formula, symmetry, functional, calculated electronic band gap [eV], experimental value
As2MnO6, P-31m, DFT (r2SCAN), 2.02, -
SnI2, C2/m, hybrid DFT (HSE06), 2.17, band gap 2.4 eV